Calculated properties

ordered SiSe1.75S0.25 (space group P3m1, #156); r2SCAN+D3(BJ); enthalpy of formation -0.4 eV/atom